formula  symmetry  functional  result
Ga<sub>5</sub>P<sub>2</sub>As<sub>2</sub>Sb  R3m  MACE-MPA-0+D3(BJ) (machine-learned potential)  conventional cell volume (hexagonal axes) 684.1 Å³; number of formula units Z 3
CuCo<sub>3</sub>  Pmmn  PBEsol  cell volume (Z = 2) 84.90 Å³; volume per atom 10.61 Å³
Co<sub>5</sub>Ru  P-62m  PET-OMat-S (machine-learned potential)  unit cell volume (Z = 1) 67.34 Å³
AlScN<sub>2</sub>  P4/mmm  r2SCAN  volume of the unit cell 40.03 Å³; number of formula units Z 1
ordered In<sub>0.5</sub>GaAl<sub>0.5</sub>O<sub>3</sub>  Cm  r2SCAN+rVV10  conventional cell volume 219.0 Å³; number of atoms in the cell 20
LaC<sub>2</sub>BrO<sub>6</sub>  C2/c  r2SCAN+rVV10  unit cell volume (Z = 4) 576.4 Å³; volume per atom 14.41 Å³
RuMoNb<sub>6</sub>  Fmmm  r2SCAN  cell volume V 545.3 Å³; number of formula units Z 4
niobium ditelluride  P6<sub>3</sub>/mmc  r2SCAN+rVV10  cell volume 166.9 Å³; number of atoms in the cell 6
InCu  R-3m  PBE  unit cell volume (hexagonal axes, 6 atoms) 110.8 Å³; volume per atom 18.46 Å³
enargite-type copper selenophosphate  -  r2SCAN+rVV10  cell volume 321.8 Å³; number of atoms in the cell 16
Ge<sub>3</sub>SeTe<sub>2</sub>  P3m1  LDA  cell volume 146.7 Å³; number of formula units Z 1
TiRh2Pd  P4/mmm  PET-OMAD-S (machine-learned potential)  conventional cell volume 55.56 Å³; number of formula units Z 1
iron tetrachloride  Cmmm  r2SCAN+rVV10  unit-cell volume 225.2 Å³; number of atoms in the cell 10
TiTaMo6  P4/mmm  PET-MAD-S 1.6 (machine-learned potential)  unit-cell volume 127.8 Å³; number of formula units Z 1; volume per atom 15.98 Å³
InGa2Al2P5  C222  GFN1-xTB (tight binding)  unit-cell volume 903.1 Å³; number of formula units Z 4
MoHfSi  Pnma  PET-OMat-S (machine-learned potential)  cell volume V (12 atoms) 199.4 Å³
Ga<sub>4</sub>P<sub>2</sub>AsSb  P3m1  r2SCAN  unit cell volume 183.3 Å³; number of formula units Z 1
ordered Ni<sub>5</sub>Sn<sub>0.5</sub>Ge<sub>0.5</sub>  C2/m  PBEsol  unit cell volume (24 atoms) 270.0 Å³; volume per atom 11.25 Å³
RuBeSi  Fmm2  r2SCAN  volume of the conventional unit cell 133.6 Å³; number of formula units Z 4
Zr<sub>2</sub>PbBaO<sub>6</sub>  Cm  PBEsol  cell volume V (Z = 2) 291.3 Å³
AlGaCo<sub>2</sub>  P4/mmm  LAK  cell volume V 46.96 Å³; number of formula units Z 1
Cd7S3SeTe3  R3m  r2SCAN  unit-cell volume (hexagonal axes, Z = 3) 1008 Å³; volume per atom 23.99 Å³
Sr2PdIn3  Cm  r2SCAN  unit-cell volume 332.0 Å³; number of formula units Z 2; volume per atom 27.67 Å³
CuAuCrO5  I4/mmm  r2SCAN+U  unit cell volume 454.4 Å³; number of formula units Z 4
Ir<sub>3</sub>Nb  R-3m  AM05  volume of the unit cell (hexagonal axes) 175.3 Å³; number of atoms in the cell 12
PbBaO<sub>2</sub>  P4/mmm  MACE-MPA-0 (machine-learned potential)  unit cell volume (4 atoms) 80.20 Å³
hcp titanium  -  GFN1-xTB (tight binding)  volume of the unit cell 36.59 Å³; number of atoms in the cell 2
NiPtCoFe  Pmmm  PBEsol  unit cell volume 47.64 Å³; number of formula units Z 1
Mg<sub>4</sub>CaGe<sub>3</sub>  P4/mmm  PBEsol  cell volume V 173.8 Å³; number of formula units Z 1
GaCu<sub>3</sub>Te<sub>2</sub>I<sub>2</sub>  P-4m2  HSE06  volume of the conventional unit cell 224.0 Å³; number of formula units Z 1
Ba<sub>4</sub>N<sub>2</sub>FBr  R-3m  HSE06  cell volume V (hexagonal axes) 624.5 Å³; number of formula units Z 3; volume per atom 26.02 Å³
IrRu<sub>5</sub>  P-62m  LDA  cell volume V 78.83 Å³; number of formula units Z 1; volume per atom 13.14 Å³